We ran LDA on PdInSn (P42/mmc) and found that its formation energy from the elements is -0.4 eV/atom.